[r2SCAN+rVV10, averaged at 300 K] Cs2 O3 Sn2 [I2_13]: mean hole mass = 0.37 mₑ
[r2SCAN+rVV10, averaged at 300 K] Ga2 In1 Se3 [P1]: mean hole mass = 0.36 mₑ
[r2SCAN+rVV10, averaged at 300 K] ThNI [P4/nmm]: mean hole mass = 1.24 mₑ
[r2SCAN+rVV10, averaged at 300 K] MnGa2Se4 [I-4]: mean hole mass = 1.68 mₑ
[r2SCAN+rVV10, averaged at 300 K] Br4 I2 Rb2 Sn1 [I4/m]: mean hole mass = 1.52 mₑ
[r2SCAN, averaged at 300 K] Si2ON2 [C2/c]: mean hole mass = 1.65 mₑ
[r2SCAN+rVV10, averaged at 300 K] Ge1 Hg1 Se3 [C222]: mean hole mass = 0.85 mₑ
[r2SCAN, averaged at 300 K] tetragonal Sr2MgTeO6: mean hole mass = 1.90 mₑ
[r2SCAN, averaged at 300 K] B2 Nb1 O6 Rb1 [Pmn2_1]: mean hole mass = 2.34 mₑ
[r2SCAN, without spin-orbit coupling, averaged at 300 K] RbK2Au3P2 [R-3m]: mean hole mass = 0.74 mₑ